CuBrCl (Cmc21) | r2SCAN+rVV10 | electron mass within layers 10 m_e | electron density of states mass 11 m_e | effective density of conduction states at 300 K 8.7e+20 per cm³ | distance to the next conduction band of its spin 0.00 eV | hole mass 4.9 m_e | hole mass within layers 5.8 m_e